Simulation summary

At the r2SCAN with HSE06 band edges level, the W₃In/a-Al₂O₃ interface (remark: a learned potential made the glass; doubtful) shows a Schottky barrier Φ_p of 4.235 eV.
According to DFT-r2SCAN, ordered RuSb₁.₅P₀.₅ (Pm) has a P 3p PDOS per atom integrated over occupied states of 3.4 and a mean energy of the filled phosphorus 3p states measured from the valence band edge of -3.58 eV.